DFT results

formula	symmetry	method	calculated band gap [eV]
W₂NbSb	P4₂/mmc	SCAN	0.00